Task: estimate the r2SCAN+rVV10 result for BiCs2Te3 [Cmcm].
Answer: interband ε2 (0.5 eV) 0.00, interband ε2 (0.75 eV) 0.00, interband ε2 (1 eV) 0.13, interband ε2 (1.25 eV) 4.7, interband ε2 (1.5 eV) 5.7 and interband ε2 (2 eV) 3.0

Q: What does HSE06 with spin–orbit coupling give for electrons in HgCd3S4 [Pmn21]?
A: The Seebeck coefficient at 300 K (doping 1e+18 per cm³) is -256 μV/K, the Seebeck coefficient at 300 K (doping 1e+19 per cm³) is -95 μV/K and the Seebeck coefficient at 300 K (doping 1e+20 per cm³) is -25 μV/K.

Q: What does DFT (r2SCAN) give for Ga3Ni2Y [P6/mmm]?
A: The field gradient Vzz (Ga) is -7.79 ×10²¹ V/m², the field gradient's asymmetry (Ga) is 0.20, the quadrupole coupling size (Ga) is 32.2 MHz and the highest NQR line (Ga) is 16.2 MHz.

Task: estimate the DFT (r2SCAN) result for LiMgGeOsO6 [Pnn2].
Answer: largest atomic moment 1.31 μB, magnetisation 0.00 T and lead of parallel spins over the best other order -57 meV per magnetic atom

Q: What does DFT (r2SCAN) give for Mo2SrBaO8 [I-4m2] (remark: signs depend on the cell's orientation)?
A: The piezoelectric stress coefficient (e15) is 0.06 C/m² and the piezoelectric stress coefficient (e31) is 0.01 C/m².

Task: estimate the r2SCAN+rVV10 result for RaFr2I4 [C2/m].
Answer: nearest neighbours (Ra–I) 3.49 Å and nearest neighbours (Fr–I) 3.94 Å

Q: What does r2SCAN+rVV10 give for Pna21 MgSiN2(010) on P63mc GaN(11-20), fit 2?
A: The work of separation is 4.12 J/m², the shortest distance across is 1.79 Å and the interface dipole is -0.781 eV.

Task: estimate the DFT (r2SCAN) result for rock-salt MnN [Fm-3m] (at 300 K).
Answer: cubic forces at classical thermal displacements percent of harmonic 17, four phonon percent of heat carrying phonons scattering 5 and tunnelling percent of conductivity 1

Q: What does DFT (r2SCAN) give for MgSc2C [P63/mmc]?
A: The mean Bader basin volume (Sc) is 13.0 Å³, the mean Bader basin volume (Mg) is 33.0 Å³ and the mean Bader basin volume (C) is 18.5 Å³.

Q: What does DFT (r2SCAN) give for FeMnY2O6 [P21/c] (temperature: 300) (remark: without scattering by spins)?
A: The lattice thermal conductivity in its best direction at 300 K by the Boltzmann equation in r2SCAN is 5.72 W/(m K), the mean lattice thermal conductivity with one isotope of each element at 300 K by the Boltzmann equation in r2SCAN is 5.44 W/(m K), the lattice thermal conductivity along a at 300 K by the Boltzmann equation in r2SCAN is 5.72 W/(m K), the lattice thermal conductivity along b at 300 K by the Boltzmann equation in r2SCAN is 5.64 W/(m K) and the lattice thermal conductivity along c at 300 K by the Boltzmann equation in r2SCAN is 4.94 W/(m K).

Task: estimate the r2SCAN+U+rVV10 result for C7H9CoNO7 [P-1].
Answer: gap slope with pressure -87.2 meV/GPa, calculated gap slope with log volume 3.08 eV, calculated least direct gap slope with log volume 3.27 eV, log moment slope with log volume -0.03 and hydrostatic bulk modulus 35.3 GPa

Task: estimate the DFT (r2SCAN) result for Ta2Re [I4/mmm].
Answer: density 18.11 g/cm³, energy above competing phases -15 meV/atom, cohesive energy 8.23 eV/atom and states at Fermi level 0.34 per eV per atom

Q: What does PET-MAD-S 1.6 (machine-learned potential) give for Ir5ZrP [P4/mmm]?
A: The formation energy is -0.6 eV/atom.

Task: estimate the DFT (r2SCAN) result for GaMg2La3 [P-3m1].
Answer: unscreened plasma energy of free electrons 3.03 eV, lowest plasmon 10.84 eV, plasmonic quality −ε1/ε2 at 633 nm 0.10, sunlight absorbed by an opaque piece 40 %, daylight through a 10 nm film 21 % and width of hyperbolic range 0.00 eV

Task: estimate the DFT (r2SCAN) result for BaGaB4O8(OH)·H2O [C2/c].
Answer: distance to the next valence band 0.00 eV

Task: estimate the PET-MAD-S 1.6 (machine-learned potential) result for HfInNaF6 [P312] (biaxial ε_∥ = +2%, (10-10) plane).
Answer: energy relative to the unstrained cell 1.227 meV/atom and mean in-plane stress, positive in tension 0.482 GPa

Task: estimate the DFT (r2SCAN) result for Hf7NiSrO16 [P1] (remark: the magnetic order is undecided).
Answer: magnetic moment 0.1 μB/atom

Q: What does DFT (r2SCAN) give for TiAuGa [P63/mmc]?
A: The magnetic moment is 0.0 μB/atom.

Q: What does HSEsol give for In4Cu3Ni5 [P3m1]?
A: The density of states within about 0.4 eV of the Fermi level is 0.360 states/eV per atom.

Task: estimate the r2SCAN+rVV10 shifted to the HSE06 gap result for TcK2Br2Cl4 [C2/m].
Answer: refractive index at 589 nm (at 8° from c) 1.99, refractive index at 589 nm (along b) 1.99 and refractive index at 589 nm (nearly perpendicular to the bc plane) 2.13

Q: What does DFT (r2SCAN) give for Sr2Ba5 [R-3m]?
A: The volume is 62 Å³/atom.

Q: What does r2SCAN+U give for Nb3MoP6O24 [R3]?
A: The magnetisation is 0.072 T.

Q: What does r2SCAN+rVV10 give for amorphous SiB2.524N1.238 (density 2.115 g/cm³) (remark: a learned potential made the glass; this method failed its lab check; its conductivities tend to be low)?
A: The Allen-Feldman thermal conductivity at 300 K is 0.958 W/(m K) and the thermal diffusivity at 300 K is 0.507 mm²/s.

Q: What does DFT (r2SCAN) give for Heusler AlMnIr2?
A: The mean Bader basin volume (Ir) is 20.7 Å³, the mean Bader basin volume (Mn) is 9.1 Å³ and the mean Bader basin volume (Al) is 4.5 Å³.